DFT results

Crystal; Symmetry; System; Functional; Remark; Result
TaC(100)–ML MoSe2 interface; -; -; r2SCAN+rVV10; -; "unrelaxed work of separation 0.652 J/m²; spacing 3.07 Å; work function of the contact 3.65 eV; change of vacuum level on adding the sheet 0.482 eV"
LaRhPdIn; P-6m2, No. 187; -; r²SCAN; -; "absorption of a small sphere in water (400 to 700 nm) 20 μm²/μm³; absorption of a small sphere in water (700 to 1350 nm) 6.4 μm²/μm³"
CaSc2O4; Fd-3m, No. 227; holes; HSE06 with spin–orbit coupling; -; "Seebeck coefficient at 300 K (doping 1e+18 per cm³) 749 μV/K; Seebeck coefficient at 300 K (doping 1e+19 per cm³) 551 μV/K; Seebeck coefficient at 300 K (doping 1e+20 per cm³) 354 μV/K; Seebeck coefficient at 300 K (doping 1e+21 per cm³) 170 μV/K"
CaCu; Pnma; -; r²SCAN; -; "permittivity at 633 nm (ε1) -10; permittivity at 633 nm (ε2) 10"
Ag4Ta7VF48; P1, No. 1; (001) face; r2SCAN+D4; -; surface energy 0.15 J/m2
Ba3Ho2Cu2PtO10; C2/m, No. 12; -; r²SCAN; -; "nearest neighbours (Cu–O) 1.94 Å; nearest neighbours (Pt–O) 2.01 Å; nearest neighbours (Ho–O) 2.24 Å; nearest neighbours (Ba–O) 2.50 Å"
C20H17N3; P21; -; r2SCAN+rVV10; -; formation energy 0.02 eV/atom
glassy Sn0.67In0.22Ga0.11Ox; -; -; r2SCAN+rVV10; a learned potential made the glass; "density 6.609 g/cm³; Young's modulus 118.026 GPa; mean coordination of the cations 5.794; mean bond length 2.078 Å; formation energy -1.778 eV/atom"
ordered CsI0.5Br0.5; R-3m, No. 166; -; r2SCAN+rVV10; -; electron effective mass 0.37 m_e
La2ScRh4Sb3; P-4m2, No. 115; -; r²SCAN; -; formation energy -1.01 eV/atom
Ti2PtS4Se2; P3m1, No. 156; -; rVV10; -; lowest optical phonon at the zone centre (negative if imaginary) 25.14 cm⁻¹
BiTaO4; Pnna; -; r²SCAN; -; "strongest infrared line 523 cm-1; strongest infrared line's intensity 1690 km/mol; total infrared intensity 9693 km/mol; highest polar longitudinal frequency 766 cm-1"
TbCr3(BO3)4; R32, No. 155; -; r2SCAN+U; -; "effective density of valence states at 300 K 1.4e+20 per cm³; distance to the next valence band of its spin 0.05 eV; distance to the valence top of the other spin 0.98 eV"
SrRuPF; P4/nmm, No. 129; -; r²SCAN; -; bulk modulus 94 GPa
Y3Au3Bi4; I-43d; -; r2SCAN+rVV10; -; formation energy -0.77 eV/atom
Ga13C2; R-3m, No. 166; -; HSE; -; volume 19.7 Å³/atom